Crystal; Symmetry; System; Method; Remark; Result
orthorhombic Pa2Cs2Se5; Cmce; -; r2SCAN+rVV10; -; V/N 30.9 A^3/atom
hexagonal Pt6MnTi; P63/mmc; -; r2SCAN; -; "Ti 3d PDOS at EF (states/eV/Ti atom) 0.49; Mn 3d PDOS at EF (states/eV/Mn atom) 0.25; Pt 5d PDOS at EF (states/eV/Pt atom) 0.83"
Mn3B2; P4/mbm; -; r2SCAN; -; "imaginary dielectric function ε2 (interband only) at 0.5 eV 65; imaginary dielectric function ε2 (interband only) at 0.75 eV 60; imaginary dielectric function ε2 (interband only) at 1 eV 55; imaginary dielectric function ε2 (interband only) at 1.25 eV 43; imaginary dielectric function ε2 (interband only) at 1.5 eV 35; imaginary dielectric function ε2 (interband only) at 2 eV 25"
cubic pyrochlore calcium pyroniobate; -; Lu-for-Nb substitution, 1 in 8; r2SCAN; doubtful; "total magnetization of the cell 1.892 μB; largest on-site spin moment 0.354 μB"
PdSe2; C2/c; -; HSE06; -; net magnetization 0.00 μ_B/atom
triclinic C7H5Cl2NO2; P-1; -; r2SCAN+D3(BJ); -; V/N 11.3 A^3/atom
hexagonal SnInY4C2; P-6m2; neutral Y-on-In antisite, 32-atom cell, from the pure elements; r2SCAN+rVV10+SOC; doubtful: it includes the strain energy of another functional's geometry; ΔEf 0.71 eV
rhombohedral InPd3NiLa; R3m; -; PBEsol; -; bulk modulus K 134 GPa